Task: estimate the r²SCAN+rVV10 result for C7H5Br2NS (space group #14).
Answer: quadrupole coupling size (S) 30.6 MHz and highest NQR line (S) 16.6 MHz

Task: estimate the r²SCAN result for Sr4AuN (space group I41/a).
Answer: quadrupole coupling size (N) 0.787 MHz and highest NQR line (N) 0.590 MHz

Q: What does r²SCAN+rVV10 give for CrGeON (space group P4/nmm)?
A: The quadrupole coupling size (Ge) is 49.8 MHz, the highest NQR line (Ge) is 8.29 MHz, the field gradient Vzz (O) is -0.87 ×10²¹ V/m², the field gradient's asymmetry (O) is 0.00, the quadrupole coupling size (O) is 0.537 MHz and the highest NQR line (O) is 0.161 MHz.

Q: What does r²SCAN give for La2PdPtZn (space group #11)?
A: The quadrupole coupling size (Zn) is 8.87 MHz and the highest NQR line (Zn) is 2.66 MHz.

Task: estimate the r²SCAN result for Ba2MgAg3Al4 (space group #115).
Answer: quadrupole coupling size (Mg) 2.67 MHz and highest NQR line (Mg) 0.801 MHz

Q: What does r²SCAN+U give for Rb2PuI4Cl2 (space group #12)?
A: The quadrupole coupling size (I) is 318 MHz, the highest NQR line (I) is 92.6 MHz, the field gradient Vzz (Cl) is 4.95 ×10²¹ V/m², the field gradient's asymmetry (Cl) is 0.29, the quadrupole coupling size (Cl) is 9.78 MHz and the highest NQR line (Cl) is 4.96 MHz.

Q: What does r²SCAN+rVV10 give for C2H8AsNO6 (space group #14)?
A: The quadrupole coupling size (N) is 1.34 MHz and the highest NQR line (N) is 1.08 MHz.

Q: What does r²SCAN give for Y5Mg4Ru4 (space group #87)?
A: The quadrupole coupling size (Ru) is 11.4 MHz and the highest NQR line (Ru) is 3.10 MHz.

Task: estimate the r²SCAN result for CoRuGa2 (space group #123).
Answer: quadrupole coupling size (Ru) 19.9 MHz, highest NQR line (Ru) 5.59 MHz, field gradient Vzz (Ga) 0.29 ×10²¹ V/m², field gradient's asymmetry (Ga) 0.91, quadrupole coupling size (Ga) 1.18 MHz and highest NQR line (Ga) 0.668 MHz

Q: What does r²SCAN+U give for Rb2GaPuBr6 (space group P21/c)?
A: The quadrupole coupling size (Ga) is 2.00 MHz and the highest NQR line (Ga) is 1.13 MHz.

Task: estimate the r²SCAN+U result for MgCoF4 (space group #109).
Answer: quadrupole coupling size (Co) 99.4 MHz and highest NQR line (Co) 21.3 MHz

Q: What does r²SCAN give for SrCuZnGa2 (space group #119)?
A: The quadrupole coupling size (Cu) is 1.01 MHz, the highest NQR line (Cu) is 0.505 MHz, the field gradient Vzz (Ga) is 2.96 ×10²¹ V/m², the field gradient's asymmetry (Ga) is 0.25, the quadrupole coupling size (Ga) is 12.3 MHz and the highest NQR line (Ga) is 6.19 MHz.

Task: estimate the r²SCAN+rVV10 result for C10H9N3OS (space group #2).
Answer: quadrupole coupling size (S) 34.7 MHz and highest NQR line (S) 18.9 MHz

Task: estimate the r²SCAN result for SrCa2YPd (space group #123).
Answer: quadrupole coupling size (Ca) 4.72 MHz, highest NQR line (Ca) 1.01 MHz, field gradient Vzz (Y) -8.67 ×10²¹ V/m², field gradient's asymmetry (Y) 0.00, field gradient Vzz (Pd) 13.5 ×10²¹ V/m² and field gradient's asymmetry (Pd) 0.00

Q: What does r²SCAN give for Y5As2O10Cl (space group C2/m)?
A: The quadrupole coupling size (Cl) is 8.63 MHz and the highest NQR line (Cl) is 4.54 MHz.

Task: estimate the r²SCAN result for SrPdGa (space group #194).
Answer: quadrupole coupling size (Pd) 94.1 MHz, highest NQR line (Pd) 28.2 MHz, field gradient Vzz (Ga) 10.7 ×10²¹ V/m², field gradient's asymmetry (Ga) 0.00, quadrupole coupling size (Ga) 44.1 MHz and highest NQR line (Ga) 22.0 MHz